Calculations on HfCuGa2 (space group P4/mmm, No. 123) with r2SCAN yield a mean Bader atomic volume of hafnium of 14.1 Å3, a mean Bader atomic volume of copper of 14.9 Å3 and a mean Bader atomic volume of gallium of 16.8 Å3.
With r2SCAN, we obtain for KCuRuF6 (space group C2, No. 5) a mean Bader atomic volume of potassium of 20.3 Å3, a mean Bader atomic volume of copper of 9.9 Å3, a mean Bader atomic volume of ruthenium of 12.1 Å3 and a mean Bader atomic volume of fluorine of 15.3 Å3.
With r2SCAN, we obtain for Ag2In6Sn (space group C2/m) a mean Bader atomic volume of silver of 21.7 Å3, a mean Bader atomic volume of indium of 26.2 Å3 and a mean Bader atomic volume of tin of 31.2 Å3.
With r2SCAN, we obtain for NbSb (space group Cmcm, No. 63) a mean Bader atomic volume of niobium of 16.7 Å3 and a mean Bader atomic volume of antimony of 24.5 Å3.